Simulation summary

formula & space group & method & result \\
\hline
tetragonal Tl4SnS3 & I4cm & HSE & calculated Eg^dir 1.10 eV \\
YCuW2O8 & P-1 & r²SCAN+rVV10 & formation enthalpy -2.49 eV atom⁻¹ \\